PtSrTeO<sub>6</sub> (P312) by DFT (PBEsol) => unit-cell volume 127.3 Å³, number of atoms in the cell 9, volume per atom 14.14 Å³
Mg2WSe4 (P2) by r²SCAN+rVV10 => volume of the conventional unit cell (56 atoms) 1361 Å³
CaBaC4N4S4 (C2, monoclinic) by PET-OMAD-S (machine-learned potential) => conventional cell volume 533.9 Å³, number of formula units Z 2
SnZr<sub>2</sub>GeO<sub>8</sub> (P2/m) by SevenNet-l3i5 (machine-learned potential) => unit cell volume 147.3 Å³, number of formula units Z 1, volume per atom 12.28 Å³
Al<sub>5</sub>Ir<sub>4</sub>Co (P4/mmm) by DFT (r2SCAN) => conventional cell volume 130.3 Å³, number of atoms in the cell 10
Sn<sub>2</sub>Ag<sub>2</sub>Sr (I4/mmm) by vdW-DF2 => conventional cell volume (10 atoms) 295.6 Å³, volume per atom 29.56 Å³
Re<sub>2</sub>YSiC (Cmcm) by DFT (PBEsol) => unit-cell volume (Z = 4) 305.4 Å³
AgAuIn4 (P4/mmm) by DFT (PBEsol) => conventional cell volume (Z = 1) 140.6 Å³, volume per atom 23.44 Å³
MoLiCsO<sub>4</sub> (P6<sub>3</sub>) by DFT (r2SCAN) => unit cell volume (14 atoms) 270.2 Å³, volume per atom 19.30 Å³
Al<sub>4</sub>NiPtRu<sub>2</sub> (R-3m) by DFT (PBEsol) => unit cell volume (hexagonal axes, Z = 3) 311.6 Å³
CSe<sub>2</sub> (Pnma) by HSE06+D3 => unit cell volume (12 atoms) 400.1 Å³
AlFeLa<sub>2</sub>O<sub>6</sub> (P4/mmm) by SevenNet-0 (machine-learned potential) => cell volume V (10 atoms) 116.9 Å³
Al<sub>2</sub>RbKS<sub>4</sub> (Pm) by PET-OMAD-S (machine-learned potential) => cell volume V 238.2 Å³, number of formula units Z 1
ZnAgYLa (F-43m) by DFT (PBEsol) => unit cell volume 389.6 Å³, number of atoms in the cell 16
Hf<sub>2</sub>SiGeO<sub>8</sub> (I-4m2) by TPSS => unit-cell volume 273.4 Å³, number of formula units Z 2
MgZnSe2 (P-4m2) by r²SCAN+rVV10 => unit-cell volume 93.24 Å³, number of formula units Z 1
ZnTi (P4/mmm) by DFT (r2SCAN) => conventional cell volume 30.68 Å³, number of atoms in the cell 2, volume per atom 15.34 Å³
AuIrRu<sub>2</sub>Mg<sub>4</sub> (C2/m) by DFT (PBEsol) => volume of the conventional unit cell (Z = 2) 242.6 Å³
CdMgSe<sub>2</sub> (I-42d) by MACE-MPA-0 (machine-learned potential) => unit cell volume 457.3 Å³, number of formula units Z 4, volume per atom 28.58 Å³
Fe2PtPdNi4 (Pmmm) by EAM (force field) => cell volume (Z = 1) 95.42 Å³
TiSnPb<sub>2</sub>O<sub>6</sub> (R3m) by SevenNet-l3i5 (machine-learned potential) => cell volume (hexagonal axes) 405.9 Å³, number of atoms in the cell 30, volume per atom 13.53 Å³
WC-type ZrSe by DFT (r2SCAN) => unit cell volume 40.25 Å³, number of atoms in the cell 2, volume per atom 20.13 Å³
TiHfPb<sub>2</sub>O<sub>6</sub> (P4mm) by DFT (PBEsol) => unit cell volume 133.4 Å³, number of formula units Z 1, volume per atom 13.34 Å³
Li2CsAsI6 (R-3) by PBE0 => conventional cell volume (hexagonal axes, Z = 3) 1281 Å³, volume per atom 42.70 Å³
SnYCsTe<sub>3</sub> (P2<sub>1</sub>/m) by r²SCAN+rVV10 => cell volume V 481.4 Å³, number of atoms in the cell 12
Ga<sub>2</sub>Se<sub>3</sub> (Pnma) by rev-vdW-DF2 => volume of the unit cell 532.3 Å³, number of atoms in the cell 20
Au<sub>2</sub>LiCsCl<sub>6</sub> (I-4m2) by SevenNet-0 (machine-learned potential) => unit cell volume 612.7 Å³, number of atoms in the cell 20
GaPdHf (P-6m2) by mBEEF => conventional cell volume 49.65 Å³, number of formula units Z 1
G-phase Ni<sub>16</sub>Ti<sub>6</sub>Ge<sub>7</sub> by DFT (PBEsol) => volume of the unit cell (116 atoms) 1426 Å³
FeLiF<sub>6</sub> (R-3) by DFT (PBEsol) => unit cell volume (hexagonal axes, 24 atoms) 284.7 Å³
GaNaAs (C2/m) by M06-SX => unit cell volume 275.9 Å³, number of atoms in the cell 12
zircon-type VGdO<sub>4</sub> by optB86b-vdW => unit cell volume 330.7 Å³, number of formula units Z 4